DFT results

PET-OMat-S (machine-learned potential) run on Zr3Ru4Ge [No. 229] finished: unit cell volume (16 atoms) = 263.7 Å³, volume per atom = 16.48 Å³
PBEsol+SOC run on Cd2ZnSTe2 [No. 156] finished: volume of the unit cell = 173.5 Å³, number of formula units Z = 1
DFT-PBE run on Mg4CdS5 [R3m] finished: conventional cell volume (hexagonal axes, 30 atoms) = 709.4 Å³
DFT-r2SCAN run on Pb5Hg2S4Se3 [No. 160] finished: unit cell volume (hexagonal axes) = 1099 Å³, number of formula units Z = 3
MACE-MPA-0+D3(BJ) (machine-learned potential) run on Ga3InO6 [No. 8] finished: cell volume = 232.7 Å³, number of formula units Z = 2
DFT-r2SCAN run on Sn3Ir2RhGd3 [No. 189] finished: volume of the conventional unit cell (9 atoms) = 192.0 Å³
MACE-MPA-0 (machine-learned potential) run on Hf2CP [No. 194] finished: cell volume V (8 atoms) = 121.1 Å³
DFT-r2SCAN run on Ni6Sc2Si [No. 164] finished: volume of the conventional unit cell = 115.2 Å³, number of atoms in the cell = 9
DFT-r2SCAN run on Al2In2PSb3 [No. 156] finished: cell volume V (8 atoms) = 238.6 Å³
PET-MAD-S 1.6 (machine-learned potential) run on ZrAl [No. 187] finished: unit cell volume = 38.42 Å³, number of atoms in the cell = 2
r2SCAN+U run on CoCa5O6 [No. 12] finished: conventional cell volume (Z = 2) = 312.7 Å³
DFT-r2SCAN run on WGaNaO5 [No. 15] finished: unit cell volume = 408.6 Å³, number of formula units Z = 4